Calculated properties

According to r2SCAN+rVV10, C5H8F4N2O [C2/c] has an isochoric heat capacity (50 K) of 58 J/(mol K), an isochoric heat capacity (100 K) of 98 J/(mol K), an isochoric heat capacity (200 K) of 152 J/(mol K), an isochoric heat capacity (298 K) of 202 J/(mol K), an isochoric heat capacity (600 K) of 322 J/(mol K) and an isochoric heat capacity (1000 K) of 398 J/(mol K).